| Formula | Symmetry | System | Theory | Result |
|---|---|---|---|---|
| tetragonal Ga2 Se2 Te1 | I4_1md, no. 109 | - | r2SCAN | lattice thermal conductivity along the most conductive direction at 300 K (BTE, r2SCAN) 3.04 W m-1 K-1 |
| Sc6O4Se5 | C2/m | temperature: 300 | r²SCAN+rVV10 | lattice thermal conductivity along the most conductive direction at 300 K (BTE, r2SCAN) 6.44 W m-1 K-1; direction-averaged phonon thermal conductivity of the isotopically pure crystal at 300 K from the Boltzmann transport equation with r2SCAN 4.18 W m-1 K-1; 4-phonon to total scattering rate ratio for heat-carrying modes (phonon BTE, r2SCAN, 300 K) 5.3 %; r2SCAN BTE mean free path Λ_50 at 50% thermal conductivity accumulation at 300 K 19.0 nm; κ_ph,a (300 K, r2SCAN BTE) 2.70 W m-1 K-1; phonon thermal conductivity along b at 300 K from r²SCAN Boltzmann transport calculations 6.44 W m-1 K-1 |
| monoclinic Cu2 S3 Se1 Si1 Zn1 | Cm, no. 8 | - | r2SCAN | lattice thermal conductivity along the most conductive direction at 300 K (BTE, r2SCAN) 7.46 W m-1 K-1 |
| tetragonal Hg1 Te2 Zn1 | I-42d, no. 122 | temperature: 300 | r2SCAN | lattice thermal conductivity along the most conductive direction at 300 K (BTE, r2SCAN) 1.14 W m-1 K-1; direction-averaged phonon thermal conductivity of the isotopically pure crystal at 300 K from the Boltzmann transport equation with r2SCAN 1.07 W m-1 K-1; 4-phonon to total scattering rate ratio for heat-carrying modes (phonon BTE, r2SCAN, 300 K) 28.7 %; r2SCAN BTE mean free path Λ_50 at 50% thermal conductivity accumulation at 300 K 49.5 nm; κ_ph,a (300 K, r2SCAN BTE) 1.03 W m-1 K-1; phonon thermal conductivity along b at 300 K from r²SCAN Boltzmann transport calculations 1.03 W m-1 K-1 |